Calculated properties

Compound, Symmetry, Case, Method, "Shift of the outer Er atoms toward the vacuum, relative to the slab midplane [angstrom]"
(11-21) ErZnTl surface, P6_3/mmc, "top layer half a plane of Er, then ZnTl", r2SCAN meta-GGA, -0.26